Sr2TlTaO6 in Fm-3m
functional: LAK
mean electron mass: 0.36 m_e

CdNpVO6 in C2/c
functional: r²SCAN+U
electrons per atom (filled shells, Cd 4d): 9.9
band centre from the valence band top (filled shells, Cd 4d): -7.56 eV
electrons per atom (filled shells, Np 6d): 1.5
band centre from the valence band top (filled shells, Np 6d): -3.98 eV
electrons per atom (filled shells, Np 5f): 3.8
band centre from the valence band top (filled shells, Np 5f): -1.17 eV

K4IrH6 in Im-3m
functional: r2SCAN
colour CIELAB (L*): 16
colour CIELAB (a*): -1
colour CIELAB (b*): -19
colour CIELAB (C*): 19

Sc3AsTe3 in P2_1/m, p-type conduction
functional: r²SCAN + spin-orbit coupling
remark: The undoped crystal's own electrons and holes change the coefficient by 10 μV/K or more up to 10²⁰ per cm³ at 300 K, up to 10²¹ at 600 K and up to 10²¹ at 900 K, and the second set's often at heavier doping and lower temperature too. Those values, of which some even have their sign reversed, hang on the overlap, and on giving electrons and holes the same relaxation time. r2SCAN can close a real gap
Seebeck coefficient at 600 K (doping 1e+18 per cm³): -16 μV/K
Seebeck coefficient at 600 K (doping 1e+19 per cm³): -15 μV/K
Seebeck coefficient at 600 K (doping 1e+20 per cm³): -9 μV/K
Seebeck coefficient at 600 K (doping 1e+21 per cm³): 16 μV/K